| Formula | Space group | System | Functional | Electron work function [eV] | lab value |
|---|---|---|---|---|---|
| La2SnSb | Cmcm, No. 63 | (111) surface | DFT (PBEsol) | 3.6 | - |
| Cr8Ru5 | R-3m, No. 166 | (10-11) surface, 7.9 Å thick film | r2SCAN meta-GGA | 4.5 | - |
| Ca3TbAu2As4 | R-3m, No. 166 | (10-17) surface | r2SCAN meta-GGA | 4.1 | - |
| Fe3Co2Al3 | R3m, No. 160 | (11-20) surface, Fe3Co2Al3 termination above Fe3Co2Al3 | r2SCAN meta-GGA | 4.7 | - |
| ordered MnGa0.25Al0.75 | Pmmm, No. 47 | (112) surface, Mn4GaAl3 termination above Mn4GaAl3 | r2SCAN meta-GGA | 4.6 | - |
| ScPdCu | Cmcm, No. 63 | (100) surface, 8.5 Å thick film | HSE06 hybrid DFT | 4.0 | - |
| Sc2PdAg | P4/mmm | (001) surface, ending in Sc over Pd | r2SCAN meta-GGA | 3.3 | - |
| Sc3Ni2Si4 | Pnma, No. 62 | (001) surface, Sc termination above Si and Si | r2SCAN meta-GGA | 4.2 | - |
| Y2IrGe | P21/m | (100) surface, 10.7 Å film | optB88-vdW | 3.8 | - |
| ordered Sc1.5Al0.5N | P63/mmc, No. 194 | (10-10) surface | DFT (PBEsol) | 3.1 | - |
| SrScP | - | thin (100)-oriented layer, film thickness ~10 Å, plane indexed on the ordered lattice | HSE06 hybrid DFT | 3.1 | - |
| ScRh2Al | Fm-3m, No. 225 | (100) surface, 2 Rh termination above ScAl | r2SCAN meta-GGA | 4.0 | - |
| Nb2RuPtSn2 | I-42d, No. 122 | (101) surface, a half layer of Pt termination above NbSn and Ru | r2SCAN meta-GGA | 4.3 | - |
| YMgNi4 | F-43m, No. 216 | (311) surface, Ni termination above Y | r2SCAN meta-GGA | 3.7 | - |
| Ca3AuAl3Si2 | P-62m, No. 189 | (10-11) surface, Al termination above Ca | r2SCAN meta-GGA | 3.3 | - |
| DyPd2Si2 | I4/mmm, No. 139 | (101) surface, Dy termination above Pd | r2SCAN meta-GGA | 2.6 | - |
| AgInTeSe | R3m, No. 160 | (0001) surface, Ag termination above Te | r2SCAN+rVV10 | 4.2 | - |
| rock-salt TiN | Fm-3m, No. 225 | (110) surface, TiN termination above TiN | r2SCAN meta-GGA | 3.0 | TiN (Fm-3m): work function 4.6 eV |
| HfVMo | Imma, No. 74 | (031) surface | r2SCAN meta-GGA | 3.6 | - |
| Mg2CrIr5B2 | P4/mbm | (001) surface, ending in Mg1.5B1.5 (out of Mg2CrB2) over 5 Ir | r2SCAN meta-GGA | 3.7 | - |
| Ti2Ge3 | Cmce, No. 64 | (010) surface | r2SCAN meta-GGA | 4.5 | - |
| La2MgNi2 | P4/mbm, No. 127 | (100) surface, Mg termination above Ni | r2SCAN meta-GGA | 3.3 | - |
| Sr2ScGeSe5 | Cmc21, No. 36 | (001) surface, Sr termination above Se | r2SCAN+rVV10 | 2.4 | - |
| NiHfAs2 | - | (100) film, about 10 Å thick (on the ordered crystal's own axes), with Bi for the outermost As | r2SCAN meta-GGA | 3.9 | - |